According to DFT (LDA), SbInSeTe$_{2}$ in R3m, #160 has a volume of the conventional unit cell (hexagonal axes) of 429.0 Å³ and a number of atoms in the cell of 15. At the DFT (LDA) level, MgGeAs2 in I-42d shows a volume of the conventional unit cell (Z = 4) of 390.2 Å³ and a volume per atom of 24.39 Å³. According to PET-OMat-S (machine-learned potential), LiMgAuSn in F-43m has a volume of the conventional unit cell (16 atoms) of 297.5 Å³. According to optB88-vdW, TaRhNiCu in I$\bar{4}$m2, #119 has a volume of the conventional unit cell of 108.7 Å³ and a number of atoms in the cell of 8.